When Sr₆YRhB₆O₁₈ (R3̄) is calculated with r2SCAN meta-GGA, the dimensionless Fröhlich coupling strength for electrons is 8.66, the dimensionless Fröhlich hole–phonon coupling constant is 13.8 and the averaged LO-phonon energy ELO is 53 meV.
When rhombohedral silver tantalate (R3c) is calculated with r2SCAN meta-GGA, the dimensionless Fröhlich coupling strength for electrons is 1.80, the polaronic binding energy of a conduction electron is 141 meV, the electron polaron effective mass is 0.80 m0 and the averaged LO-phonon energy ELO is 76 meV.
When Al₂Cu₂Te₃S (C2) is calculated with r2SCAN+rVV10 and r2SCAN, the dimensionless Fröhlich coupling strength for electrons is 0.206, the polaronic binding energy of a conduction electron is 8.1 meV, the electron polaron effective mass is 0.25 m0, the dimensionless Fröhlich hole–phonon coupling constant is 0.293, the binding energy E_pol of a hole polaron is 12 meV and the polaron-renormalized hole effective mass is 0.42 m0.
We ran r2SCAN meta-GGA on alpha-quartz-type boron phosphate and found that its dimensionless Fröhlich coupling strength for electrons is 1.50, its polaronic binding energy of a conduction electron is 202 meV, its electron polaron effective mass is 0.74 m0, its dimensionless Fröhlich hole–phonon coupling constant is 4.14 and its averaged LO-phonon energy ELO is 132 meV.
We ran r2SCAN meta-GGA on WZ gallium(III) arsenide and found that its dimensionless Fröhlich coupling strength for electrons is 0.060, its polaronic binding energy of a conduction electron is 2.1 meV, its electron polaron effective mass is 0.057 m0, its dimensionless Fröhlich hole–phonon coupling constant is 0.158, its binding energy E_pol of a hole polaron is 5.6 meV and its polaron-renormalized hole effective mass is 0.51 m0.
We ran r2SCAN meta-GGA on indium monosulfide (Pnnm) and found that its dimensionless Fröhlich coupling strength for electrons is 0.740, its polaronic binding energy of a conduction electron is 24 meV, its electron polaron effective mass is 0.42 m0, its dimensionless Fröhlich hole–phonon coupling constant is 0.879, its binding energy E_pol of a hole polaron is 29 meV and its polaron-renormalized hole effective mass is 0.69 m0.
When tetragonal platinum monosulfide is calculated with r2SCAN meta-GGA, the dimensionless Fröhlich coupling strength for electrons is 0.179, the polaronic binding energy of a conduction electron is 2.8 meV, the electron polaron effective mass is 1.1 m0, the dimensionless Fröhlich hole–phonon coupling constant is 0.158 and the binding energy E_pol of a hole polaron is 2.5 meV.
When SrAl₂P₄O₁₄ (P1̄) is calculated with r2SCAN meta-GGA, the dimensionless Fröhlich coupling strength for electrons is 3.75, the polaronic binding energy of a conduction electron is 214 meV, the electron polaron effective mass is 1.5 m0, the dimensionless Fröhlich hole–phonon coupling constant is 11.6 and the averaged LO-phonon energy ELO is 54 meV.
We ran r2SCAN+rVV10 and r2SCAN on TeS (P1) and found that its dimensionless Fröhlich coupling strength for electrons is 0.458, its polaronic binding energy of a conduction electron is 8.1 meV, its electron polaron effective mass is 0.59 m0 and its averaged LO-phonon energy ELO is 17 meV.
We ran r2SCAN meta-GGA on GeB3 (Imma) and found that its dimensionless Fröhlich coupling strength for electrons is 0.199, its polaronic binding energy of a conduction electron is 6.7 meV, its electron polaron effective mass is 0.55 m0 and its averaged LO-phonon energy ELO is 34 meV.
We ran r2SCAN meta-GGA on LiGe2N3 (Cmc21) and found that its dimensionless Fröhlich coupling strength for electrons is 0.682, its polaronic binding energy of a conduction electron is 62 meV, its electron polaron effective mass is 0.36 m0, its dimensionless Fröhlich hole–phonon coupling constant is 1.86, its binding energy E_pol of a hole polaron is 173 meV and its averaged LO-phonon energy ELO is 91 meV.
When ZnK₂P₄O₁₂ (Cc) is calculated with r2SCAN meta-GGA, the dimensionless Fröhlich coupling strength for electrons is 3.73, the polaronic binding energy of a conduction electron is 180 meV, the electron polaron effective mass is 1.2 m0, the dimensionless Fröhlich hole–phonon coupling constant is 11.3 and the averaged LO-phonon energy ELO is 46 meV.
We ran r2SCAN+rVV10 and r2SCAN on RhLaTe (F4̄3m) and found that its dimensionless Fröhlich coupling strength for electrons is 0.412, its polaronic binding energy of a conduction electron is 6.5 meV, its electron polaron effective mass is 0.39 m0, its dimensionless Fröhlich hole–phonon coupling constant is 0.372, its binding energy E_pol of a hole polaron is 5.9 meV and its polaron-renormalized hole effective mass is 0.33 m0.
We ran r2SCAN meta-GGA on ZnAu2O4 (I41/amd) and found that its dimensionless Fröhlich coupling strength for electrons is 0.976, its polaronic binding energy of a conduction electron is 49 meV, its electron polaron effective mass is 0.90 m0, its dimensionless Fröhlich hole–phonon coupling constant is 1.37, its binding energy E_pol of a hole polaron is 71 meV and its polaron-renormalized hole effective mass is 2.3 m0.
When Tm₄Na₅Si₄O₁₆F (I4̄) is calculated with r2SCAN meta-GGA, the dimensionless Fröhlich coupling strength for electrons is 2.80, the polaronic binding energy of a conduction electron is 168 meV, the electron polaron effective mass is 0.87 m0, the dimensionless Fröhlich hole–phonon coupling constant is 10.5 and the averaged LO-phonon energy ELO is 58 meV.
When AlAg₂F₅ (Immm) is calculated with r2SCAN meta-GGA, the dimensionless Fröhlich coupling strength for electrons is 3.29, the polaronic binding energy of a conduction electron is 148 meV, the electron polaron effective mass is 1.2 m0, the dimensionless Fröhlich hole–phonon coupling constant is 10.4 and the averaged LO-phonon energy ELO is 43 meV.